First-principles data

1. TmNi2B2 [C2/c]: PBE volume of the unit cell 243.4 Å³, number of formula units Z 4, volume per atom 12.17 Å³
2. cesium chloride (CsCl3) [Pnma]: r²SCAN+rVV10 volume of the unit cell (Z = 4) 522.4 Å³
3. LiRh2Si2 [P4/mbm]: PW91 volume of the unit cell (Z = 2) 137.1 Å³
4. TcGa2Ge [Cmce]: r²SCAN+rVV10 volume of the unit cell (Z = 8) 579.2 Å³
5. Mo3SnS4Se4 [Pmm2]: GFN1-xTB (tight binding) (remark: doubtful: it relaxed to a cell whose proportions differ from the given one's by over 8%) volume of the unit cell 229.6 Å³, number of formula units Z 1, volume per atom 19.13 Å³
6. intermetallic Cu3Zn2Al [Cmmm]: HSE06 volume of the unit cell (12 atoms) 156.6 Å³, volume per atom 13.05 Å³
7. Ti16Si31P [C2]: r2SCAN volume of the unit cell 1337 Å³, number of atoms in the cell 96, volume per atom 13.93 Å³
8. intermetallic La2Mg4RhIr [Amm2]: r2SCAN volume of the unit cell (Z = 2) 367.2 Å³, volume per atom 22.95 Å³